Computed values

crystal; theory; remark; result
MoSi2N4 on SnS2; r2SCAN+rVV10 with HSE06 band edges; this method failed a lab check: barrier for holes; valence band offset Ev(SnS₂) − Ev(MoSi₂N₄) -1.41 eV
bilayer with GeSe on top of InSe; r2SCAN+rVV10 with HSE06 band edges; this method failed a lab check: barrier for holes; valence band offset Ev(InSe) − Ev(GeSe) -1.450 eV